Simulation summary

DFT (PBEsol) run on CaPdCu4 in F-43m finished: conventional cell volume = 338.8 Å³, number of atoms in the cell = 24
DFT (PBE) run on Zr₂BaPbO₆ in P4/mmm finished: conventional cell volume (Z = 1) = 149.6 Å³